DFT results

formula & space group & system & method & remark & result & lab value \\
\hline
zinc indium telluride ZnIn$_{2}$Te$_{4}$ & I$\bar{4}$, #82 & - & r²SCAN+rVV10 & - & E_above_hull 0.0 meV per atom; E$_{coh}$ 2.90 eV/atom; density ρ 5.72 g/cm3; formation energy E$_{f}$ calculated with spin–orbit coupling (SOC) -0.467 eV/atom & density 5.83 g/cm³ (defect chalcopyrite) \\
sodium yttrium actinium selenide Na$_{2}$YAcSe$_{4}$ & P2/m, #10 & - & r²SCAN+rVV10 & - & E_above_hull 24 meV per atom; E$_{coh}$ 4.63 eV/atom; density ρ 5.09 g/cm3; formation energy E$_{f}$ calculated with spin–orbit coupling (SOC) -1.972 eV/atom & - \\
potassium molybdenum bromide KMoBr$_{6}$ & C2/c, #15 & - & r²SCAN+U+rVV10 & - & formation energy from the elements -0.86 eV/atom & - \\
Na$_{4}$Sc$_{3}$AsS$_{8}$ & R$\bar{3}$m, #166 & - & DFT-r2SCAN & - & m* of holes parallel to the (001) plane 0.86 mₑ; hole effective mass along [001] 5.8 mₑ & - \\
MgAc2O4 & I4/mmm & - & r²SCAN+D4 & - & calculated lowest direct bandgap 3.124 eV & - \\
rubidium potassium sodium phosphide RbKNaP & P6$_{3}$mc, #186 & - & DFT-HSE06 & - & calculated band gap E$_{g}$ 0.87 eV & - \\
intermetallic La$_{6}$InBi & P4/mmm, #123 & - & DFT-r2SCAN & - & elastic modulus c$_{11}$ 59.1 GPa; elastic modulus c$_{12}$ 30.9 GPa; elastic modulus c$_{13}$ 30.6 GPa; elastic modulus c$_{33}$ 62.0 GPa; elastic modulus c$_{44}$ 29.1 GPa; elastic modulus c$_{66}$ 26.5 GPa & - \\
CeCuAsH & P-3m1 & - & DFT-r2SCAN & - & net spin moment 0.25 μB per atom & - \\
intermetallic La$_{4}$Pt$_{3}$Ga & Pmm2, #25 & - & DFT-r2SCAN & - & DOS at E$_{F}$ with SOC 0.71 per eV per atom & - \\
calcium nickel zinc germanide Ca$_{2}$Ni$_{4}$ZnGe$_{3}$ & P$\bar{4}$m2, #115 & - & DFT-r2SCAN & - & worst-axis resistivity scaling figure of merit ρ$_{0}$ × λ 19.0 ×10⁻¹⁶ Ω m² & - \\
CsK2AgBr4 & Cmcm & - & r²SCAN+rVV10 & - & energy offset between the first and second valence bands 0.00 eV & - \\
lead titanium oxide Pb$_{2}$Ti$_{3}$O$_{8}$ & C2/m, #12 & vacant Pb site, Δμ at the growth limit of lowest defect ΔH$_{f}$ & r²SCAN+rVV10 with HSE06 band edges & further charges may be stable & formation energy ΔE$_{f}$ with the Fermi level at the center of the bandgap 0.52 eV & - \\
calcium aluminum carbide CaAlC & R$\bar{3}$m, #166 & - & r²SCAN+rVV10 & - & calculated band gap E$_{g}$ 0.00 eV & - \\
tantalum telluride Ta$_{6}$Te$_{5}$ & Cmcm, #63 & - & r²SCAN, from the Fermi surface & - & average Drude plasma frequency 1.23 eV & - \\
ordered Ba$_{0.5}$Ca$_{0.5}$Si$_{2}$ & I$\bar{4}$m2, #119 & - & PET-OMat-S (machine-learned potential) & - & elastic constant C$_{44}$ 32.19 GPa; ν$_{H}$ 0.241; polycrystalline P-wave velocity 5.500 km/s; transverse wave speed c$_{T}$ in a polycrystalline solid 3.212 km/s; Debye temperature (elastic) 370.6 K & - \\
scheelite-type BaWO4 & I41/a & Cl on O's site & r²SCAN with HSE06 band edges & - & zero-phonon line (ZPL) for hole capture at q = 0 4.00 eV; Franck–Condon shift for hole capture at charge 0 1.17 eV; average phonon energy for hole capture in charge state 0 62 meV; ΔE$_{b}$ (classical, nonradiative hole capture, q = 0) 1.72 eV; free-to-bound emission peak (radiative hole capture, initial q = 0) 2.83 eV; PL FWHM (300 K, hole capture, initial charge 0) 0.69 eV & - \\
lithium sodium niobium oxide LiNaNb$_{2}$O$_{6}$ & Pmm2, #25 & - & DFT-HSE06 & - & calculated lowest direct bandgap 3.434 eV & - \\
lithium niobium oxide Li$_{8}$Nb$_{2}$O$_{9}$ & P$\bar{1}$, #2 & substitutional Cl impurity at the O site, 2i site at (0.42, 0.36, 0.06) & r²SCAN with HSE06 band edges & further charges may be stable & zero-phonon line (ZPL) for hole capture at q = 0 3.95 eV; Franck–Condon shift for hole capture at charge 0 0.94 eV; average phonon energy for hole capture in charge state 0 86 meV; lower bound to the Huang-Rhys S factor for hole capture at a centre in charge state 0 10.9; ΔE$_{b}$ (classical, nonradiative hole capture, q = 0) 2.42 eV; free-to-bound emission peak (radiative hole capture, initial q = 0) 3.01 eV & - \\
LiLu2OsO6 & P21/c & - & SevenNet-0 (machine-learned potential) & without LO-TO splitting & maximum zone-center phonon frequency (no LO-TO splitting) 670 1/cm & - \\
Pb3S2Te & Immm & - & PET-OMAD-S (machine-learned potential) & without LO-TO splitting & maximum zone-center phonon frequency (no LO-TO splitting) 193 1/cm & - \\
intermetallic CdScRhPt & F$\bar{4}$3m, #216 & - & DFT-PBEsol & - & density of electronic states g(E) within roughly 0.2 eV on either side of the Fermi level 0.532 states/eV per atom; average electron speed at the Fermi level 3.891 10⁵ m/s; elastic constant C$_{11}$ 152.3 GPa; elastic constant C$_{12}$ 167.2 GPa; elastic constant C$_{44}$ 84.42 GPa & - \\
CuSiF6 & P-1 & - & SevenNet-l3i5 (machine-learned potential) & - & incompressibility 38 GPa & - \\
terbium antimonide Tb$_{4}$Sb$_{3}$ & I$\bar{4}$3d, #220 & - & r²SCAN+rVV10 & - & wavelength of the reflectance dip 580 nm; reflectance at the dip 33 % & - \\
ordered Mg$_{0.8}$Cd$_{0.2}$Se & R3m, #160 & - & r²SCAN+rVV10 & - & aa component of the lattice thermal conductivity tensor at 300 K (BTE with r2SCAN force constants) 10.22 W/m·K; lattice thermal conductivity along the b axis at 300 K (BTE, r2SCAN) 10.22 W/m·K; κ$_{ph}$ ∥ c (300 K, BTE, r2SCAN) 4.42 W/m·K; phonon MFP at 50% of cumulative κ$_{L}$ at 300 K from the Boltzmann transport equation with r2SCAN 47.6 nm; κ$_{L}$ (avg., isotopically pure, 300 K, r2SCAN-BTE) 8.78 W/m·K; r2SCAN BTE 4ph share of heat-carrying phonon scattering at T = 300 K 18.7 % & - \\